First-principles data

* NbRu2Al (space group P4/mmm): PET-OMAD-S (machine-learned potential) formation energy -0.57 eV atom⁻¹
* NaZr2N3 (space group C2/m): PBEsol formation energy -1.43 eV atom⁻¹
* beta-LiPb (space group Pm-3m): r2SCAN formation energy -0.32 eV atom⁻¹; vs measured: formation enthalpy = -61.2 kJ/mol (β-brass type, 298 K)
* Mn2Cr(PO4)2 (space group P21/c): r2SCAN+U formation energy -2.38 eV atom⁻¹
* Sc2UO5F2 (space group Cmmm): r2SCAN formation energy -3.70 eV atom⁻¹
* S5O8Cl6 (space group C2): r2SCAN+D4 formation energy -0.71 eV atom⁻¹
* cubic antiperovskite Sr3NSb: PBE formation energy -0.93 eV atom⁻¹
* CdReF6 (space group R-3): r2SCAN formation energy -2.39 eV atom⁻¹
* Ba2MoO3F4 (space group Cc): r2SCAN formation energy -3.37 eV atom⁻¹
* silver bismuth selenide (AgBiSe2) (space group Fd-3m): r2SCAN formation energy -0.32 eV atom⁻¹; vs measured: AgBiSe2 (P-3m1): formation enthalpy = -0.244 eV/atom (298 K, EMF)
* Re2AlB (space group Cmcm): r2SCAN formation energy -0.29 eV atom⁻¹
* scandium digermanide (ScGe2) (space group Cmcm): r2SCAN formation energy -0.57 eV atom⁻¹
* GaInBP3 (space group P3m1): PET-OMAD-S (machine-learned potential) formation energy -0.03 eV atom⁻¹
* sulfur tetrabromide (SBr4) (space group Fdd2): r2SCAN+rVV10 formation energy 0.05 eV atom⁻¹
* Mo2IrB2 (space group P4/mbm): PBE formation energy -0.40 eV atom⁻¹
* Eu2SnCl6 (space group P-3m1): r2SCAN+rVV10 formation energy -2.26 eV atom⁻¹
* GaAlP2 (space group P-4m2): PW91 formation energy -0.55 eV atom⁻¹
* CaU2O6 (space group Immm): r2SCAN formation energy -3.56 eV atom⁻¹
* triclinic magnesium pyroborate: r2SCAN+rVV10 formation energy -2.89 eV atom⁻¹
* U2Co2Al (space group P4/mbm): r2SCAN formation energy -0.15 eV atom⁻¹
* LaRuGe3 (space group I4mm): r2SCAN formation energy -0.66 eV atom⁻¹
* NaScSnS4 (space group Pmma): r2SCAN formation energy -1.34 eV atom⁻¹
* MgZnSe2 (space group R-3m): PBEsol formation energy -0.81 eV atom⁻¹
* WMoAs2Te2 (space group P6_3mc), NSP calculation: r2SCAN+D4 formation energy -0.18 eV atom⁻¹
* CaNi5 (space group P6/mmm): PBE formation energy -0.11 eV atom⁻¹
* RbTlO (space group C2/m): HSE06 formation energy -0.89 eV atom⁻¹
* Rb2AgLuI6 (space group Fm-3m): HSE06 formation energy -1.32 eV atom⁻¹
* LiRuF4 (space group P2_1/c): r2SCAN formation energy -2.31 eV atom⁻¹
* Cs2YbHgF6 (space group Fm-3m): r2SCAN formation energy -3.01 eV atom⁻¹
* Gd3LuAs4 (space group Pm-3m): r2SCAN formation energy -1.72 eV atom⁻¹
* YNi2P2 (space group I4/mmm): AM05 formation energy -1.13 eV atom⁻¹
* Cu2FeVO4 (space group P-1): r2SCAN+U formation energy -1.53 eV atom⁻¹